At the r2SCAN meta-GGA level, KLaSn₂O₆ [P4/mmm, tetragonal] (+1.2% uniaxial strain along [100]) shows a lattice parameter c of 8.143 angstrom, a density ρ of 6.282 g/cm^3, an average distance from each atom to its closest neighbor of 2.188 angstrom, a d_min(O–first shell) of 2.004 angstrom, a distance from O to its farthest first-shell neighbor of 2.071 angstrom and a mean transverse normal strain of -0.258 %.